Simulation summary

VPd4Ni3Ge4 (vanadium palladium nickel germanide) (P-4m2), aluminum substitutional on nickel (site 3 of 3), 1 out of 12
functional: r²SCAN
cell parameter a: 3.622 angstrom
c lattice constant: 12.92 angstrom
mean distance between the dopant and its 8 nearest neighbours: 2.537 angstrom
volume change per atom: 0.989 %

CdHg4As2I4 (P2_1)
functional: r²SCAN+rVV10
modulus of rigidity: 6.3 GPa
elastic modulus (E): 17.7 GPa
transverse contraction ratio: 0.40
crystallographic density Dx: 6.94 g/cm³
bulk modulus of elasticity: 27.1 GPa
universal anisotropy index A^U: 0.75

Y4GaAsS2 (P2/m)
functional: r²SCAN
ratio of absorption cross-section to particle volume for a small sphere suspended in water at wavelengths of 400 to 700 nm: 19 μm²/μm³
ratio of absorption cross-section to particle volume for a small sphere suspended in water at wavelengths of 700 to 1350 nm: 9.8 μm²/μm³

intermetallic Nb6Cr5Mn (Immm)
functional: r²SCAN
MFA critical temperature Tc: 570 K
ΘCW: 562 K